TiW$_3$ (space group #123)
functional: LDA
unit cell volume: 60.56 Å³
number of formula units Z: 1

Ba$_2$TaSbO$_6$ (space group #146)
functional: r2SCAN
cell volume (hexagonal axes, 30 atoms): 485.1 Å³

Mg$_2$CdBN$_3$ (space group #194)
functional: GAM
cell volume V: 201.2 Å³
number of formula units Z: 2

Zr$_4$GaC$_2$P (space group #187)
functional: PBEsol
cell volume V: 127.8 Å³
number of atoms in the cell: 8